r2SCAN+rVV10 gives triclinic C18H12CuN6S4 (P-1, #2) a Pugh's ductility index (B/G) of 2.80, a longitudinal wave velocity of 3.67 km s⁻¹, a transverse elastic wave velocity vt of 1.81 km s⁻¹, a mean sound speed of 2.03 km s⁻¹, a TD of 261 K and a minimum lattice thermal conductivity of 0.76 W/(m·K).